DFT results

- LaAgIn5(001) surface (P4/mmm): DFT-PBEsol work function 4.04 eV
- Gd2RuOsP2O2 (P-4m2): DFT-r2SCAN unscreened plasma energy of free electrons 2.95 eV, least unscreened plasma energy over polarisations 0.35 eV, lowest plasmon 17.47 eV, sunlight absorbed by an opaque piece 61 %, daylight through a 10 nm film 31 %, width of hyperbolic range 0.42 eV
- HfZrMn4 (P6_3mc): DFT-r2SCAN density 8.35 g/cm³, energy above competing phases 3 meV/atom, cohesive energy 4.34 eV/atom, states at Fermi level 0.49 per eV per atom
- Mg3Ir4Al (P4/mmm): DFT-r2SCAN mean Bader charge (Mg) 1.62 e, mean Bader charge (Ir) -1.78 e, mean Bader charge (Al) 2.25 e
- largely disordered Sr3Ir gate on a-HfO2: DFT-r2SCAN (remark: a learned potential made the glass) work function of the parted electrode 2.635 eV, unrelaxed work of separation 2.846 J/m²
- Ge2SeS (P2_1/m), at 600 K: r2SCAN+rVV10 median free path (heat carriers) 11 nm, median speed (heat carriers) 1.8 km/s, median lifetime (heat carriers) 5.8 ps
- Bi3Ga5O12 (Ia-3d): DFT-r2SCAN mean longitudinal polar phonon 50 meV
- Y3GaAlN5 (R3m): DFT-PBEsol lowest optical phonon at the zone centre (negative if imaginary) 22.13 cm⁻¹
- Ca3Ga2O6 (I4/mmm): DFT-r2SCAN strongest infrared line 312 cm-1, strongest infrared line's intensity 2190 km/mol, total infrared intensity 7546 km/mol, highest polar longitudinal frequency 768 cm-1
- film of Zn (0001) on corundum-type Ga2O3 (11−20): r2SCAN+rVV10 (remark: this method failed a lab check: a work of adhesion's change between two substrates) work of separation 0.61 J/m², work of adhesion (at most twice the metal's surface energy) 0.61 J/m², contact angle 87 degrees
- Cs2KGaSb2 (Ibam): r2SCAN+rVV10 density 4.26 g/cm³, energy above competing phases 2 meV/atom, cohesive energy 2.43 eV/atom
- orthorhombic SiP2 (Pbam), S at the P position (S_P), site 4h at 0.04 0.88 0.5, in the growth that favours it most: r2SCAN+rVV10 with HSE06 band edges formation energy with Fermi level at valence band top (charge +1) -0.04 eV, formation energy with Fermi level at valence band top (charge 0) 1.79 eV
- Ra2EuSbO6 (Fm-3m): DFT-r2SCAN effective density of valence states at 300 K 1.6e+20 per cm³, distance to the next valence band of its spin 0.00 eV, distance to the valence top of the other spin 0.50 eV
- Ba2SnS4 (Pna21): r2SCAN+rVV10 computed least direct gap 2.89 eV, computed band gap with spin-orbit coupling 2.88 eV
- C6H6BrCuNO4 (P2_1/c): DFT-HSE06 computed band gap 3.39 eV
- HfSiO4 (Cmmm): vdW-DF3-opt1 computed smallest direct gap 1.893 eV